Simulation summary

B2 Ba1 Rh3 (P6/mmm); r²SCAN; real part of the dielectric constant at a wavelength of 633 nm: -0.59; absorptive part ε2 of the complex permittivity for 633 nm light: 18
HfNbNi14 (P4/mmm); r2SCAN+SOC; Hf orbital moment for magnetization along the b axis: -0.003 μ_B; orbital moment μL of Hf for spins parallel to the c axis: -0.003 μ_B
Cs3 Se6 Sr2 U1 (C2/m); r2SCAN+rVV10; average Cs Bader charge: 0.77 e; average Sr Bader charge: 1.51 e; average U Bader charge: 2.05 e; average Se Bader charge: -1.23 e
Sc4Zr3O12 (P1); r²SCAN (remark: signs depend on the cell's orientation); second-harmonic generation coefficient d22: -0.44 pm/V; second-harmonic generation coefficient d23: 0.37 pm/V; second-harmonic generation coefficient d11: -0.27 pm/V; second-harmonic generation coefficient d16: 0.09 pm/V; second-harmonic generation coefficient d31: 0.09 pm/V; second-harmonic generation coefficient d13: -0.06 pm/V
Al2 Cu2 Ni1 Pt1 Ta2 (P-4m2); r²SCAN; c33: 237.6 GPa; c44: 73.26 GPa; Poisson's ratio (Hill): 0.386; longitudinal acoustic velocity (polycrystalline average): 4.762 km/s; transverse acoustic velocity vT in polycrystalline form: 2.055 km/s; Debye temperature (elastic): 285.5 K
CsCl-type HoRh(111)/tetragonal SnF4(001) interface; r2SCAN+rVV10; shortest interatomic distance across the interface: 2.10 Å
Ge2 Pb1 (Imm2), on the lattice of SnGe2; HSE; theoretical band gap: 0.00 eV
Al5 W2 (P4/mbm), neutral Al vacancy (V_Al) (site 2 of 2), 42-atom cell, W-rich; PET-OMat-S (machine-learned potential) (remark: doubtful: a label or description may not fit the structure that was computed); E_f: 1.26 eV